Simulation summary

When orthorhombic Ga2AuAlBa (Imm2) is calculated with DFT (PBEsol), the wavenumber of the lowest-lying optical phonon at the Brillouin zone centre (negative if imaginary) is 72.14 cm⁻¹, the electron-phonon coupling strength λ is 0.473 and the mean free path of electrons at 300 K is 7.263 nm.
When monoclinic ReCrRbO6 (C2) is calculated with r²SCAN+U, the effective mass of holes in the a direction is 3.2 m_0 and the hole mass along the b-axis is 3.8 m_0.